Calculated properties

Crystal; experimental value; Method; Remark; Result
cubic BaS (100) on top of orthorhombic Pb3O4 (100); -; r2SCAN+rVV10 with HSE06 band edges; -; "valence offset (film less substrate) 0.447 eV; conduction offset (film less substrate) 1.77 eV"
antifluorite Na2O (110) on top of orthorhombic Ca3AsN (100), coincidence cell 2; -; r2SCAN+rVV10 with HSE06 band edges; -; "valence offset (film less substrate) -2.67 eV; conduction offset (film less substrate) -0.708 eV"
Fd-3m Ge(100) on F-43m GaSb(100); the interface of Ge with GaSb: valence band offset 0.2 eV (Ge's edge is the higher, photoemission), conduction band offset 0.2 eV (in size, (110) face, amorphous Ge on GaSb(110), staggered gaps, photoemission); r2SCAN+rVV10 with HSE06 band edges; -; "valence offset (film less substrate) 0.30 eV; conduction offset (film less substrate) 0.36 eV"
tetragonal AlGaAs2 (100) [zincblende (110)] on top of orthorhombic Sb2Se3 (100); -; r2SCAN+rVV10 with HSE06 band edges; -; "valence offset (film less substrate) 0.162 eV; conduction offset (film less substrate) 0.571 eV"
cubic CuBr (110) on top of cubic ZnSe (110); -; r2SCAN+rVV10 with dielectric-dependent hybrid r2SCAN band edges; not checked against measurements; "valence offset (film less substrate) 0.34 eV; conduction offset (film less substrate) 0.27 eV"
I4/mmm Sr2ZnN2(001) on F-43m ScNiSb(100); -; r2SCAN+rVV10 with HSE06 band edges; -; "valence offset (film less substrate) -0.457 eV; conduction offset (film less substrate) 0.804 eV"
P-4m2 Ga2AsP(100) [zincblende (110)] on I-42d ZnGeAs2(110); -; HSE06 hybrid DFT; not checked against measurements; "valence offset (film less substrate) -0.27 eV; conduction offset (film less substrate) 0.45 eV"
Pnnm FeAs2(010) on Fdd2 Ba3P4(010), fit 3; -; r2SCAN+rVV10 with HSE06 band edges; -; "valence offset (film less substrate) -0.202 eV; conduction offset (film less substrate) 0.0515 eV"
tetragonal ScPO4 (110) on top of cubic BaSnO3 (100); -; r2SCAN+rVV10 with HSE06 band edges; -; "valence offset (film less substrate) -0.92 eV; conduction offset (film less substrate) 3.21 eV"
antiperovskite K3OI (100) on top of trigonal SnS2 (0001); -; r2SCAN+rVV10 with HSE06 band edges; -; "valence offset (film less substrate) 1.35 eV; conduction offset (film less substrate) 1.42 eV"
tetragonal InGaP2 (112) [zincblende (110)] on top of tetragonal Ga2AsP (100) [zincblende (110)], coincidence cell 3; -; r2SCAN+rVV10 with dielectric-dependent hybrid r2SCAN band edges; not checked against measurements; "valence offset (film less substrate) -0.17 eV; conduction offset (film less substrate) -0.12 eV"
tetragonal AgLaOS (001) on top of tetragonal GeO2 (100); -; r2SCAN+rVV10 with HSE06 band edges; -; "valence offset (film less substrate) 3.71 eV; conduction offset (film less substrate) 2.36 eV"
orthorhombic InGaN2 (010) [wurtzite (10-10)] on top of ε-GaSe (0001); -; r2SCAN+rVV10 with HSE06 band edges; -; "valence offset (film less substrate) -0.131 eV; conduction offset (film less substrate) -0.317 eV"
wurtz-stannite Cu2ZnSiS4 (010) on top of rhombohedral Bi2Te2S (0001); -; r2SCAN+rVV10 with HSE06 band edges; -; "valence offset (film less substrate) -0.413 eV; conduction offset (film less substrate) 2.05 eV"
Fm-3m Cs2PtCl6(110) on Fm-3m Na2Te(110); -; r2SCAN+rVV10 with HSE06 band edges; -; "valence offset (film less substrate) -1.95 eV; conduction offset (film less substrate) -1.52 eV"
tetragonal MgSiAs2 (110) on top of chalcopyrite MgGeAs2 (110); -; r2SCAN+rVV10 with HSE06 band edges; not checked against measurements; "valence offset (film less substrate) -0.23 eV; conduction offset (film less substrate) 0.01 eV"
orthorhombic Pb3O4 (110) on top of tetragonal HfO2 (101); -; r2SCAN+rVV10 with HSE06 band edges; -; "valence offset (film less substrate) 1.50 eV; conduction offset (film less substrate) -3.06 eV"
rhombohedral AlF3 (01-12) on top of orthorhombic AlGaN2 (010) [wurtzite (10-10)]; -; r2SCAN+rVV10 with HSE06 band edges; -; "valence offset (film less substrate) -4.67 eV; conduction offset (film less substrate) 1.69 eV"
I-42d AgInSe2(110) on I-42d AgAlTe2(110); -; r2SCAN+rVV10 with dielectric-dependent hybrid r2SCAN band edges; not checked against measurements; "valence offset (film less substrate) -0.29 eV; conduction offset (film less substrate) -1.53 eV"
Fm-3m CdF2(111) on P-3m1 CaMg2As2(0001); -; r2SCAN+rVV10 with HSE06 band edges; -; "valence offset (film less substrate) -5.06 eV; conduction offset (film less substrate) -1.68 eV"
Pnma GeSe(001) on I-42m Cu2ZnGeS4(001); -; r2SCAN+rVV10 with HSE06 band edges; -; "valence offset (film less substrate) 0.294 eV; conduction offset (film less substrate) -0.0356 eV"
antifluorite Mg2Si (111) on top of fluorite CaF2 (111); -; r2SCAN+rVV10 with HSE06 band edges; -; "valence offset (film less substrate) 7.47 eV; conduction offset (film less substrate) -1.49 eV"
cubic SiGe (110) on top of cubic Ge (110); -; r2SCAN+rVV10 with HSE06 band edges; not checked against measurements; "valence offset (film less substrate) -0.45 eV; conduction offset (film less substrate) -0.12 eV"
cubic SrTiO3 (110) on top of cubic ZnS (110); -; r2SCAN+rVV10 with HSE06 band edges; -; "valence offset (film less substrate) -1.91 eV; conduction offset (film less substrate) -1.97 eV"
cubic CdSe (110) on top of SiC (110) (F-43m); -; r2SCAN+rVV10 with HSE06 band edges; -; "valence offset (film less substrate) 0.0539 eV; conduction offset (film less substrate) -0.780 eV"
hexagonal BN (0001) on top of rhombohedral AlF3 (0001), coincidence cell 2; -; r2SCAN+rVV10 with HSE06 band edges; -; "valence offset (film less substrate) 8.33 eV; conduction offset (film less substrate) 3.10 eV"
cubic CdS (100) on top of tetragonal Ba4Sb2O (001); -; r2SCAN+rVV10 with HSE06 band edges; -; "valence offset (film less substrate) -2.09 eV; conduction offset (film less substrate) -0.933 eV"
I-42d CuGaTe2(110) on F-43m AlSb(110); -; r2SCAN+rVV10; -; valence offset (film less substrate) 0.26 eV
rhombohedral IrF3 (10-11) on top of cubic YN (100); -; r2SCAN+rVV10 with HSE06 band edges; -; "valence offset (film less substrate) -0.27 eV; conduction offset (film less substrate) 1.90 eV"
spinel Mg2GeO4 (111) on top of columbite CaNb2O6 (100); -; r2SCAN+rVV10 with HSE06 band edges; -; "valence offset (film less substrate) 1.14 eV; conduction offset (film less substrate) 1.11 eV"
cubic AlAs (110) on top of tetragonal AlGaAs2 (112) [zincblende (110)], coincidence cell 2; -; r2SCAN+rVV10 with dielectric-dependent hybrid r2SCAN band edges; not checked against measurements; "valence offset (film less substrate) -0.36 eV; conduction offset (film less substrate) 0.02 eV"
cubic GeTe (100) on top of orthorhombic In4Se3 (010); -; r2SCAN+rVV10 with HSE06 band edges; -; "valence offset (film less substrate) 0.58 eV; conduction offset (film less substrate) 0.24 eV"